{"formula": "Cs3Mo2Br9", "sg": "P63/mmc", "xc": "r²SCAN+U+rVV10 and HSE06", "strongest infrared line [cm-1]": 243, "strongest infrared line's intensity [km/mol]": 348, "total infrared intensity [km/mol]": 798, "highest polar longitudinal frequency [cm-1]": 255}
{"formula": "ZnTe", "sg": "P63mc", "case": "oxygen dopant on a tellurium site, site 2b at 1/3 2/3 0.84", "xc": "r²SCAN+rVV10 with HSE06 band edges", "transition level above valence band (0/-1) [eV]": 1.81, "transition level below conduction band (0/-1) [eV]": 0.52, "transition level above valence band (-1/-2) [eV]": 2.16, "transition level below conduction band (-1/-2) [eV]": 0.16}
{"formula": "HfTe5", "sg": "Cmcm", "xc": "r²SCAN", "density [g/cm³]": 6.39, "energy above competing phases [meV/atom]": -22, "cohesive energy [eV/atom]": 3.48, "states at Fermi level [per eV per atom]": 0.03, "observed": "density = 6.806 g/cm³ (298 K, pycnometry)"}
{"formula": "YAuS2", "sg": "R-3m", "case": "hydrogen interstitial, in the growth that favours it most", "xc": "r²SCAN+rVV10 with HSE06 band edges", "remark": "further charges may be stable", "formation energy with Fermi level at valence band top (charge +1) [eV]": 0.50, "formation energy with Fermi level at valence band top (charge -1) [eV]": 2.97}
{"formula": "B13C2 (01-12) grown on La2Si2O7 (011)", "xc": "r²SCAN+rVV10", "remark": "this method failed a lab check: work of separation", "work of separation [J/m²]": 1.73}
{"formula": "MgB7", "sg": "Imma", "xc": "r²SCAN", "rms displacement along one axis (B, 0 K) [pm]": 5.0, "rms displacement along one axis (B, 300 K) [pm]": 5.7, "rms displacement along one axis (Mg, 0 K) [pm]": 6.1, "rms displacement along one axis (Mg, 300 K) [pm]": 11.1}
{"formula": "La8Ir5Pd", "sg": "I-4", "xc": "r²SCAN", "nearest neighbours (La–Ir) [Å]": 2.83, "nearest neighbours (La–Pd) [Å]": 2.95}
{"formula": "hexagonal BN (0001) grown on B2O3 (01-11)", "xc": "r²SCAN+rVV10", "work of separation [J/m²]": 0.282, "shortest distance across [Å]": 2.82, "interface dipole [eV]": -0.103}
{"formula": "HoFe4P2", "sg": "P42/mnm", "xc": "r²SCAN", "volume [Å³ per atom]": 13.7}
{"formula": "Cm(OH)2Cl", "sg": "P21/m", "xc": "r²SCAN", "sizes of spin moments (with spin-orbit coupling, Cm) [μB]": 6.31}
{"formula": "Al4TiO8", "sg": "C2/m", "xc": "r²SCAN", "remark": "doubtful", "mean electron effective mass [electron masses]": 2.03}
{"formula": "CdZnTe2", "sg": "R3m", "xc": "r²SCAN+rVV10 with HSE06 band edges", "p type limit above valence band [eV]": -0.42, "n type limit below conduction band [eV]": 0.02}
{"formula": "MgCd4S3Te2", "sg": "R3m", "case": "on the lattice of MgZn4S3Te2", "xc": "HSEsol", "calculated band gap [eV]": 1.08}
{"formula": "Sr3Rh2Sb2", "sg": "Pbcm", "xc": "r²SCAN", "formation energy [eV per atom]": -0.92}
{"formula": "Ta2Pt3Se8", "sg": "Pbam", "case": "titanium dopant on a tantalum site, in the growth that favours it most", "xc": "r²SCAN with HSE06 band edges", "formation energy with Fermi level in mid gap [eV]": 0.34}
{"formula": "Co4Pt", "sg": "I4/m", "xc": "r²SCAN+DMFT at 600 K with a fixed double counting", "magnetic ions' share of the states at the poorer edge of the gap by DMFT, taken as 0 if there is no gap or a wide band sets it [%]": 0.00}